At the r2SCAN meta-GGA level, Sc4CuZn2Al (space group R-3m) shows a L* value of 76, a CIE 1976 a* coordinate of 1, a b* value of 2 and a chroma C* of 3.
At the r2SCAN meta-GGA level, Sr2Au4Ga3Si (space group P-4m2) shows a L* value of 85, a CIE 1976 a* coordinate of 0.00, a b* value of 2 and a chroma C* of 2.
At the r2SCAN meta-GGA level, CS$_5$Sc$_6$ (space group C2/m) shows a L* value of 50, a CIE 1976 a* coordinate of 22, a b* value of 1 and a chroma C* of 22.
According to r2SCAN meta-GGA, Cu$_2$Zn$_5$ (space group C2/c) has a L* value of 78, a CIE 1976 a* coordinate of -4, a b* value of -10 and a chroma C* of 11.
At the r2SCAN meta-GGA level, AgMg$_3$Y (space group P2$_1$/m) shows a L* value of 85, a CIE 1976 a* coordinate of 0.00, a b* value of 0.00 and a chroma C* of 1.
At the r2SCAN meta-GGA level, AgZr$_2$ (space group P4/nmm) shows a L* value of 78, a CIE 1976 a* coordinate of -2, a b* value of -2 and a chroma C* of 3.
At the r2SCAN meta-GGA level, Ag$_3$Ga$_3$In (space group P6$_3$/mmc) shows a L* value of 93, a CIE 1976 a* coordinate of 0.00, a b* value of 2 and a chroma C* of 2.
At the r2SCAN meta-GGA level, LaPd$_2$ScZn$_2$ (space group P-3m1) shows a L* value of 77, a CIE 1976 a* coordinate of 7, a b* value of 9 and a chroma C* of 12.
At the r2SCAN meta-GGA level, Rh5Ir (space group Cmmm) shows a L* value of 92, a CIE 1976 a* coordinate of -1, a b* value of 3 and a chroma C* of 3.
According to r2SCAN meta-GGA, CoCrTi$_2$ (space group P4/mmm) has a L* value of 78, a CIE 1976 a* coordinate of 0.00, a b* value of 0.00 and a chroma C* of 0.00.
At the r2SCAN meta-GGA level, Ag$_2$Au$_3$Mg$_4$ (space group C2/m) shows a L* value of 88, a CIE 1976 a* coordinate of 2, a b* value of -2 and a chroma C* of 3.
According to r2SCAN meta-GGA, AlCrFe$_2$ (space group P4mm) has a L* value of 80, a CIE 1976 a* coordinate of 1, a b* value of 4 and a chroma C* of 4.
According to r2SCAN meta-GGA, CrRu4Al3 (space group I4/mmm) has a L* value of 83, a CIE 1976 a* coordinate of -1, a b* value of 2 and a chroma C* of 2.
According to r2SCAN meta-GGA, Sc5HfIr6 (space group Immm) has a L* value of 74, a CIE 1976 a* coordinate of 6, a b* value of 19 and a chroma C* of 19.
According to r2SCAN meta-GGA, Fe$_2$ScZr (space group Fm-3m) has a L* value of 80, a CIE 1976 a* coordinate of 2, a b* value of 8 and a chroma C* of 8.
At the r2SCAN meta-GGA level, B$_2$Ir$_2$Mg (space group Fddd) shows a L* value of 72, a CIE 1976 a* coordinate of 0.00, a b* value of 13 and a chroma C* of 13.
According to r2SCAN meta-GGA, AlCaMg$_6$ (space group Amm2) has a L* value of 94, a CIE 1976 a* coordinate of 0.00, a b* value of 2 and a chroma C* of 2.
According to r2SCAN meta-GGA, Cd$_3$Ge$_2$PdY$_3$ (space group P-62m) has a L* value of 73, a CIE 1976 a* coordinate of 5, a b* value of -6 and a chroma C* of 8.
According to r2SCAN meta-GGA, La2YRh4Ga3 (space group P-4m2) has a L* value of 77, a CIE 1976 a* coordinate of -2, a b* value of 2 and a chroma C* of 2.
At the r2SCAN+rVV10 level, AsFr$_3$Tl (space group Cmcm) shows a L* value of 58, a CIE 1976 a* coordinate of 3, a b* value of -8 and a chroma C* of 8.
At the r2SCAN meta-GGA level, ErCo2B2 (space group I4/mmm) shows a L* value of 74, a CIE 1976 a* coordinate of 1, a b* value of 7 and a chroma C* of 7.
At the r2SCAN meta-GGA level, AsP$_3$Y$_4$ (space group Cmmm) shows a L* value of 66, a CIE 1976 a* coordinate of 2, a b* value of 1 and a chroma C* of 2.
At the r2SCAN meta-GGA level, NbPd4In (space group C2/m) shows a L* value of 80, a CIE 1976 a* coordinate of 1, a b* value of -1 and a chroma C* of 1.
According to r2SCAN meta-GGA, Ir$_6$TaZr (space group P4/mmm) has a L* value of 77, a CIE 1976 a* coordinate of -2, a b* value of -6 and a chroma C* of 7.
According to r2SCAN meta-GGA, Al$_2$Ti$_3$Zn$_4$ (space group C2/m) has a L* value of 72, a CIE 1976 a* coordinate of 3, a b* value of 5 and a chroma C* of 6.
According to r2SCAN meta-GGA, Tb4MgIr (space group F-43m) has a L* value of 79, a CIE 1976 a* coordinate of -3, a b* value of -1 and a chroma C* of 3.
According to r2SCAN meta-GGA, HfCoNiCu (space group Pmmm) has a L* value of 83, a CIE 1976 a* coordinate of 1, a b* value of 3 and a chroma C* of 3.
According to r2SCAN meta-GGA, Ca$_3$Cu$_4$Ga$_4$ (space group I-43m) has a L* value of 82, a CIE 1976 a* coordinate of -5, a b* value of 2 and a chroma C* of 5.
According to r2SCAN meta-GGA, F$_5$PtSr (space group C2/c) has a L* value of 61, a CIE 1976 a* coordinate of 5, a b* value of 5 and a chroma C* of 7.
According to r2SCAN meta-GGA, Cu$_5$Pt$_6$Si (space group Immm) has a L* value of 81, a CIE 1976 a* coordinate of 1, a b* value of 1 and a chroma C* of 2.
At the r2SCAN meta-GGA level, Ni$_4$Ta$_2$Zn$_3$ (space group P-3m1) shows a L* value of 77, a CIE 1976 a* coordinate of 1, a b* value of 1 and a chroma C* of 2.
According to r2SCAN meta-GGA, AuBaIn$_6$ (space group P4/mmm) has a L* value of 83, a CIE 1976 a* coordinate of -1, a b* value of -2 and a chroma C* of 2.